Computed values

1. MnNa2RbS4 in I-42m: r2SCAN+rVV10 E_f -1.0 eV/atom
2. Y3Fe4CmO12 in Pm: r2SCAN+U E_f -2.8 eV/atom
3. SrCaSn in Pnma, N on Sn's site: r2SCAN with HSE06 band edges (+1/0) defect level above the top of the valence band 0.39 eV, donor ionization energy (+1/0) 0.28 eV
4. Ba4GaSbO8 in Cmmm: r2SCAN E_f -2.6 eV/atom
5. P63/mmc Ta2GaC(0001) on F-43m CdS(111)A: r2SCAN+rVV10 shortest nearest-neighbor distance across the interface 2.47 Å, interface dipole Δ 0.91 eV
6. Zr(PO4)F in C2/c, Pm on Zr's site: r2SCAN with HSE06 band edges (remark: further charges may be stable; 4f levels left out) acceptor ionization energy (0/-1) 1.79 eV, (0/-1) defect level below the bottom of the conduction band 4.34 eV
7. Ir6Co2Fe in P-31m: PBEsol (remark: not the ground state) alloy formation enthalpy from the P-3m1 parent compounds FeIr2 and CoIr2 -7.850 meV per atom, Poisson's ratio (Voigt–Reuss–Hill average) 0.244, vL (polycrystal) 5.605 km/s, polycrystalline transverse sound velocity 3.260 km/s, elastic Debye temperature θD 457.2 K
8. Ni3Co2 in I4/mmm: r2SCAN mean atomic volume 11 Å³ per atom
9. PbCsCl3 in Pm-3m, on the lattice of CsYbCl3: PBEsol (remark: doubtful) mean nearest-neighbor separation 2.865 Å, average Pb-site bond length (6 nearest neighbors) 2.646 Å
10. V6O13 in C2/m: HSE06 size of the largest magnetic moment inside any vanadium atomic sphere 0.82 Bohr magnetons, size of the largest magnetic moment inside any oxygen atomic sphere 0.23 Bohr magnetons
11. ZrNb2Ru3 in P4/mmm: r2SCAN unscreened plasma frequency 4.77 eV, square root of the mean-square Fermi velocity 3.97 ×10⁵ m/s, ρ0λ product 9.67 ×10⁻¹⁶ Ω m², lowest Drude plasma frequency 4.29 eV, maximum Drude plasma frequency 4.99 eV, electrical resistivity times electron mean free path (ρ·λ) for transport along the best axis 8.74 ×10⁻¹⁶ Ω m²
12. M-Ta3LiO8, Mg at the Li position, in the growth that favours it most: r2SCAN with HSE06 band edges (remark: further charges may be stable) defect formation enthalpy with the Fermi energy at midgap -1.86 eV
13. alpha-GeSe in Pnma, As on Ge's site, in the growth that favours it most: r2SCAN+rVV10 with HSE06 band edges E_f(q = +1, EF = E_VBM) 0.31 eV, E_f(q = 0, EF = E_VBM) 1.36 eV, E_f(q = -1, EF = E_VBM) 2.17 eV
14. Ga6Pt4Ba in P-6m2: r2SCAN Ga 4p PDOS per atom integrated over occupied states 2.1, DOS-weighted average of E − EF over occupied Ga 4p states -3.98 eV
15. SnBa5S6 in C2/m: PET-MAD-S 1.6 (machine-learned potential) Voigt–Reuss–Hill shear modulus 27.84 GPa, E_Hill 69.22 GPa, Poisson's ratio (Voigt–Reuss–Hill average) 0.243, vL (polycrystal) 4.335 km/s, polycrystalline transverse sound velocity 2.526 km/s, elastic Debye temperature θD 263.8 K
16. Co8N in Fm-3m: r2SCAN reflectance trough wavelength 460 nm, reflectance at the dip 51 %
17. Pd3B in Pnma, neutral vacancy on the B sublattice, B-rich: r2SCAN formation energy 1.0 eV
18. Rb3Lu(BO3)2 in P-3m1: r2SCAN average net Bader charge per Rb atom 0.84 e, average net Bader charge per Lu atom 2.26 e, average net Bader charge per B atom 2.39 e, average net Bader charge per O atom -1.60 e
19. TcRb2I4Cl2 in C2/m: r2SCAN+rVV10 electron mass parallel to the b-axis 4.0 m₀, electron effective mass me* along the c direction 6.2 m₀
20. Co(0001) on top of TiO2-terminated SrTiO3(001): r2SCAN+rVV10 (remark: this method failed a lab check: a work of adhesion's change between two substrates) work of separation 1.42 J/m^2, adhesion energy Wad (capped at twice the metal's surface energy) 1.42 J/m^2, Young–Dupré contact angle 116 degrees
21. Mg2GeO4 in Imma, at 600 K: r2SCAN frequency below which phonons contribute 50% of κL 86 cm-1, frequency below which phonons contribute 90% of κL 269 cm-1
22. BiSnPd5 in P4/mmm: r2SCAN closest Pd–Sn contact distance 2.65 Å, closest Pd–Bi contact distance 2.90 Å
23. ZnAg2SiTe4 in Pmn2_1, temperature: 600, bands: hse06, doping: 19: Boltzmann transport at a constant relaxation time (r2SCAN's bands fitted to HSE06's, with spin-orbit coupling) S (p = 10¹⁹ cm⁻³, T = 600 K, constant τ) 300 μV/K, m*_cond (10¹⁹ holes/cm³, 600 K) 0.49 m₀, Nv*K* for 10¹⁹ holes/cm³ at T = 600 K 1.1, maximum p-type power factor at 600 K (τ = 10 fs) 10.8 μW/(cm K²), best-axis power factor S²σ at optimal hole doping at 600 K for a relaxation time of 10 fs 19.7 μW/(cm K²), thermoelectric power factor (PF) anisotropy ratio, best/worst axis, with hole doping optimised for the best axis (T = 600 K) 3.2
24. NbFr2At6 in I4/mmm: r2SCAN+rVV10 magnitude of ms(Nb) with SOC 0.90 Bohr magnetons
25. Cu2Cd2Ca3As4 in P-3m1, -2.25% biaxial strain in the (11-20) plane: PBEsol (remark: without LO-TO splitting) highest phonon wavenumber at q = 0 (without LO–TO splitting) 242 cm-1
26. K2LiVF6 in Fm-3m: r2SCAN+U me* 23.00 m₀
27. Cm3Si2S8Br in C2/c: r2SCAN Cm spin moment magnitude (with SOC) 6.60 Bohr magnetons, total spin mag. moment incl. SO coupling 6.84 μB per formula unit
28. WCaON2 in P1: r2SCAN + SOC valence-band spin splitting 1 meV, energy separation of the spin-split conduction bands 19 meV, CB spin-splitting coefficient α 0.19 eV Å
29. monoclinic CrPbO4: rev-vdW-DF2 G (polycrystalline average) 21.3 GPa, isotropic modulus of elasticity E 55.8 GPa, Poisson's ratio (polycrystalline average) 0.309, elastic stiffness constant C11 107 GPa, elastic stiffness constant C12 21.4 GPa, elastic stiffness constant C13 30.5 GPa
30. ULi2O4 in Pnma, mobile holes (h⁺): r2SCAN + SOC thermopower at 600 K for a doping level of 1e+18 cm⁻³ 786 μV/K, thermopower at 600 K for a doping level of 1e+19 cm⁻³ 588 μV/K, thermopower at 600 K for a doping level of 1e+20 cm⁻³ 389 μV/K, thermopower at 600 K for a doping level of 1e+21 cm⁻³ 190 μV/K
31. α-MoTe2, +1.2% shear strain between [11-20] and [0001]: rVV10 lowest ω_opt(Γ) (< 0 if imaginary) 22.51 cm-1
32. AlMnMoC in P-3m1: r2SCAN net magnetization 0.0 μB/atom